Simulation summary

## HfNbFe4 in F-43m
Meep, on r2SCAN results
ER of the wire-grid polarizer (WGP) at 248 nm: 27.6 dB
transmission of the wire grid at 248 nm: 49 %

## ordered In1.5Al0.5O3 in R-3, electrons as charge carriers
HSE06 + spin-orbit coupling results
thermoelectric power at room temperature and a carrier density of 1e+18 cm⁻³: -321 μV/K
thermoelectric power at room temperature and a carrier density of 1e+19 cm⁻³: -141 μV/K
thermoelectric power at room temperature and a carrier density of 1e+20 cm⁻³: -37 μV/K

## Mn9Co8NiAl18 in C2/m
r²SCAN results
magnetization M: 0.6 μB/atom

## Mg2IrSn in P6_3/mmc
r²SCAN results
free-carrier plasma frequency: 4.83 eV
root-mean-square Fermi velocity: 6.59 ×10⁵ m/s
ρλ: 15.9 ×10⁻¹⁶ Ω m²
ħω_p,min: 2.39 eV
Drude plasma energy (maximum over directions): 5.67 eV
figure of merit ρλ along the optimal transport axis: 12.4 ×10⁻¹⁶ Ω m²

## tetragonal Lu2Ge2O7
r²SCAN results
largest linear electro-optic coefficient: 0.08 pm/V
maximum electro-optic figure of merit n³r: 0.53 pm/V
maximum electro-optic figure of merit n³r/ε (ε along the field): 0.05 pm/V

## La2Cu3ZnGe4 in P-4m2
r²SCAN results
shear modulus: 50.5 GPa
elastic modulus: 129 GPa
lateral contraction ratio ν: 0.28
calculated density: 7.44 g cm⁻³
inverse volume compressibility: 97.0 GPa
universal anisotropy factor A_U: 0.25

## Na2La2Sb2O in I4/mmm
r²SCAN results
volume per atom: 30 A^3/atom

## ZnBe2Te3 in Cc
r2SCAN+rVV10 results
bulk elastic modulus: 58 GPa

## ordered BaHf0.5Ti0.5O3 in P4mm
r²SCAN results
electron effective mass for density of states calculations: 1.1 m_0
N_c at room temperature: 3e+19 cm^-3
gap to the next-higher conduction band: 0.26 eV
m_h*: 1.7 m_0
hole DOS effective mass: 3.3 m_0
effective DOS N_v (T = 300 K): 1.5e+20 cm^-3

## BaMg3Rh2 in P6/mmm
r²SCAN results
color coordinate L*: 73
a* value: -2
yellowness (b*): -4
CIELAB chroma C*: 5

## Cu2CdSiSe2S2 in Fmm2, positive charge carriers (holes)
r2SCAN + spin-orbit coupling results
remark: The undoped crystal's own electrons and holes change the coefficient by 10 μV/K or more up to 10¹⁸ per cm³ at 900 K, and the second set's often at heavier doping and lower temperature too. Those values hang on the gap, and on giving electrons and holes the same relaxation time. r2SCAN usually makes a gap too narrow. HSE06 gives these bands a gap of 1.86 eV
thermoelectric power at 600 K and a carrier density of 1e+18 cm⁻³: 752 μV/K
thermoelectric power at 600 K and a carrier density of 1e+19 cm⁻³: 554 μV/K
thermoelectric power at 600 K and a carrier density of 1e+20 cm⁻³: 359 μV/K
thermoelectric power at 600 K and a carrier density of 1e+21 cm⁻³: 184 μV/K

## Pa5PuN6 in C2/m
r²SCAN results
density of states at the Fermi energy including spin-orbit interaction: 0.60 per eV per atom

## NbW2C2 in R-3m
HSE06 results
remark: without LO-TO splitting
highest optical phonon frequency at Γ: 699 cm⁻¹

## PdAgSb4 in P21/c
r²SCAN results
density of states at the Fermi energy including spin-orbit interaction: 0.50 per eV per atom

## Ra3MnSn2O9 in P-3m1
r2SCAN+U results
spacing between the uppermost valence band and the next one of like spin: 0.00 eV

## anatase TiO2, H in an interstitial position paired with a Ti vacancy
HSE06 results
remark: the host may rearrange around v_Ti–H_i(0)
metastable (0/-1) defect level above the top of the valence band: 1.93 eV
metastable (0/-1) defect level below the bottom of the conduction band: 1.72 eV

## Ti2AlC in R-3m
r²SCAN results
electron occupation of the 3d subshell per titanium atom: 2.8
centroid of the occupied Ti 3d PDOS (E_F = 0): -2.36 eV
electron occupation of the 3p subshell per aluminum atom: 2.4
centroid of the occupied Al 3p PDOS (E_F = 0): -2.68 eV
electron occupation of the 2p subshell per carbon atom: 3.3
centroid of the occupied C 2p PDOS (E_F = 0): -3.55 eV

## Nb3Mo in Fm-3m
r²SCAN results
ΔH_f: -0.1 eV per atom

## HfVPt6 in P4/mmm
r²SCAN results
unsigned on-site spin magnetic moment (V, w/ SOC): 1.69 Bohr magnetons
spin contribution to the total magnetic moment with SOC: 1.55 μB per formula unit

## RbInH2 in Pnma
r2SCAN shifted to the HSE06 gap results
direct optical absorption onset E_onset at 10 μm⁻¹: 2.02 eV
ideal PCE at 0.5 μm absorber thickness (direct transitions only): 22.6 %

## Ga4GeO4 in Cmc2_1
SevenNet-l3i5 (machine-learned potential) results
volume per atom: 18 A^3/atom

## Ag3TiF8 in C222
r²SCAN results
volume per atom: 17 A^3/atom

## TiMo3 in Immm
r²SCAN results
450 nm reflectance: 60 %
550 nm reflectance: 61 %
633 nm reflectance: 63 %
650 nm reflectance: 63 %

## TiNbO4 in C2/m
r2SCAN+U and HSE06 results
ε_s: 20

## C4S3Cl4 in P-1
r2SCAN+rVV10 results
calculated band gap: 1.9 eV

## Mn15Co4Ga in P4/mmm
the RPA on formation and cohesion (on r2SCAN's orbitals) results
RPA atomization energy per atom: 2.83 eV per atom

## LaCuOS in P4/nmm, (101) face, terminated by S over CuO, from the bulk band edges
HSE06 results
surface ionization energy: 5.1 eV

## Mg15In4Sn in P4/mmm
r²SCAN results
imaginary part of the dielectric constant due to interband transitions at 3 eV: 7.5
imaginary part of the dielectric constant due to interband transitions at 5 eV: 1.2

## Cu2Ge(PO4)2(OH)2·4H2O in P21/c
r²SCAN results
C44: 33.4 GPa
C55: 35.1 GPa
C66: 18.1 GPa
C15: 8.8 GPa
C25: 5.6 GPa
C35: -2.4 GPa

## C13H23ClO in P21
r2SCAN+rVV10 results
avg. Bader vol. (C): 7.7 Å^3
avg. Bader vol. (H): 6.6 Å^3
avg. Bader vol. (O): 15.2 Å^3
avg. Bader vol. (Cl): 29.0 Å^3

## Hf2MnRh in Fm-3m
EV93 results
calculated band gap: 0.0 eV

## Co5RuAl6 in Cmmm
r²SCAN results
d ln M/d ln V: 12.8
inverse volume compressibility: 179 GPa